First-principles data

Ni(111)–Sb2O3(100) (valentinite type) interface | r2SCAN+rVV10 | equilibrium interfacial distance d_0: 2.05 Å
orthorhombic germanium disulfide (Fdd2, orthorhombic), As_Ge, Wyckoff position 8a at (0, 0, 0), chemical potentials most favourable to the defect | r2SCAN+rVV10 with HSE06 band edges | defect formation energy of the +1 charge state for E_F at the valence band edge: -0.67 eV | defect formation energy of the 0 charge state for E_F at the valence band edge: 0.93 eV | defect formation energy of the -1 charge state for E_F at the valence band edge: 2.91 eV
RhCdTlF6 (P312, trigonal) | PET-MAD-S 1.6 (machine-learned potential) | lowest Γ-point phonon frequency excluding acoustic modes (imaginary reported as negative): 48.80 cm^-1
cubic PdCu3(100)/orthorhombic SrHfO3(010) | r2SCAN+rVV10 | d_min (film–substrate): 2.00 Å | dipole-induced potential shift at the interface: 1.30 eV
Ga2CoSr (Cmcm, orthorhombic) | DFT-r2SCAN | abs(C_Q) for Co: 28.1 MHz | highest Co NQR frequency: 6.01 MHz | main component V_zz of the EFG tensor at Ga: 7.22 ×10²¹ V/m² | gallium electric field gradient (EFG) asymmetry parameter: 0.27 | abs(C_Q) for Ga: 29.8 MHz | highest Ga NQR frequency: 15.1 MHz
SrCd3Cl8 (R-3m) | r2SCAN+rVV10 | m_e* in the ab plane: 0.39 m_0 | effective electron mass in the c direction: 0.46 m_0
MgCa5Te6 (C2/m, monoclinic), calculated at 300 K | r2SCAN+rVV10 | phonon thermal conductivity: 4.7 W/(m·K) | κ_lat without phonon-isotope scattering: 4.7 W/(m·K) | lattice thermal conductivity κ_L for 100 nm grains: 2.6 W/(m·K) | lattice contribution to the thermal diffusivity: 3.6 mm²/s | isochoric volumetric heat capacity: 1.29 MJ/(m³ K) | anharmonic linewidth/frequency (heat-capacity-weighted, %): 3.7
NbS4 (C2/c, monoclinic), F_S, crystallographic site 8f, atomic coordinates (0.23, 0.31, 0.76) | r2SCAN+rVV10 with HSE06 band edges (remark: further charges may be stable) | (0/−) charge transition level above the VBM: 0.49 eV | (0/−) charge transition level below the CBM: 1.11 eV
SmRu2Ge2 (I4/mmm) | DFT-r2SCAN | distance between the nearest ruthenium and germanium atoms: 2.43 Å | distance between the nearest samarium and ruthenium atoms: 3.27 Å
NiYC2 (Amm2, orthorhombic) | DFT-r2SCAN | volume per atom: 12 Å³ per atom
ZnCd2MgTe4 (I-4, tetragonal), Zn_Mg, optimal growth conditions for forming the defect | r2SCAN+rVV10 with HSE06 band edges | defect formation energy of the 0 charge state for E_F at the valence band edge: 0.01 eV
Mn4Ga4Al3In (Imm2) | MACE-MPA-0 (machine-learned potential) | isotropic aggregate V_S: 3.043 km/s | Debye temperature from elastic constants: 389.8 K
Ga3NiCo2Hf3 (P-62m, hexagonal) | r2SCAN with spin–orbit coupling | μ_orb of Co (spins ∥ a): 0.050 Bohr magnetons
TiN deposited on BeTe(001) | r2SCAN with HSE06 band edges (remark: this method failed a lab check: a barrier's change between two contacts on one III–V crystal; this method failed a lab check: a barrier's change between two nitrides or other such compounds on Si or Ge) | Schottky barrier to the conduction band: 1.99 eV | Schottky barrier to the valence band: 0.42 eV
Cd2SrRb2S4 (C2/m, monoclinic), (001)-plane biaxial strain: -2% | DFT-r2SCAN | lowest Γ-point phonon frequency excluding acoustic modes (imaginary reported as negative): 49.71 cm^-1 | ε_∞ (isotropic average): 4.111 | mean long-wavelength refractive index: 2.027
ZnPtRh2Sc4 (R-3m, rhombohedral) | DFT-r2SCAN | elastic stiffness constant C11: 200 GPa | elastic stiffness constant C12: 97.8 GPa | elastic stiffness constant C13: 93.1 GPa | elastic stiffness constant C33: 202 GPa | elastic stiffness constant C44: 50.4 GPa | elastic stiffness constant C14: -4.6 GPa